monoclinic HfMo₂O₈ (No. 12) by rev-vdW-DF2 → volume of the unit cell 326.6 Å³, number of atoms in the cell 22, volume per atom 14.84 Å³
monoclinic SrThV₂O₈ (No. 7) by DFT (r2SCAN) → unit cell volume 333.4 Å³, number of atoms in the cell 24
hexagonal Mg₂NiAs₂ (No. 194) by DFT (r2SCAN) → unit cell volume (10 atoms) 170.6 Å³
orthorhombic Ba₃PbSn₄O₁₂ (No. 25) by MACE-MPA-0 (machine-learned potential) → conventional cell volume 289.6 Å³, number of formula units Z 1
RbBr2 (I4/mmm) by optB88-vdW → unit cell volume (12 atoms) 467.3 Å³, volume per atom 38.94 Å³
ZrTi3Co4Sb4 (P-43m) by DFT (r2SCAN) → volume of the unit cell 206.6 Å³, number of atoms in the cell 12
B3 ZnO by PET-OMAD-S (machine-learned potential) → conventional cell volume 94.35 Å³, number of formula units Z 4
monoclinic GaHfZr₂N₄ (No. 10) by DFT (PBEsol) → conventional cell volume (Z = 1) 89.93 Å³, volume per atom 11.24 Å³
KZn4P3 (P4/mmm) by r2SCAN+rVV10 → unit cell volume (8 atoms) 157.0 Å³
orthorhombic La₅Sn₄ (No. 62) by DFT (r2SCAN) → cell volume V 1214 Å³, number of atoms in the cell 36
CdI2-type SnSe₂ by SevenNet-l3i5+D3(BJ) (machine-learned potential) → cell volume (Z = 1) 78.60 Å³
hexagonal Ti₃Al (No. 194) by DFT (PBEsol) → conventional cell volume 129.0 Å³, number of atoms in the cell 8